First-principles data

r2SCAN meta-GGA run on FeDy3O6 [Cmc21], 57Fe Mössbauer effect (remark: 4f moments left out) finished: Fe isomer shift relative to α-Fe = 0.26 mm/s, Fe Mössbauer ΔEQ = -0.89 mm/s, main component Vzz of the EFG tensor at Fe = -5.32 ×10²¹ V/m², asymmetry parameter of the electric field gradient at Fe = 0.13, μ_spin in the Fe atomic sphere = 3.63 μ_B
r2SCAN meta-GGA run on AcNaH2F6 [C2/c] finished: cell volume per atom = 12.4 A^3/atom
r2SCAN+rVV10 run on ordered BaSe0.2S0.8 [Immm] finished: electron density-of-states effective mass = 1.0 m_0, electron effective density of states (Nc) at room temperature = 2.7e+19 per cm³, energy offset of the second conduction band from the first = 0.04 eV, mh* = 0.93 m_0, hole density-of-states effective mass = 2.7 m_0, effective DOS Nv (T = 300 K) = 1.1e+20 per cm³
r2SCAN meta-GGA run on YLiKF5 [P21/c] finished: Δa/a (%) per 1% ΔV/V = 0.30, relative change in lattice constant b (%) for a volume expansion of 1% = 0.41, percentage change in lattice constant c for a volume change of 1% = 0.36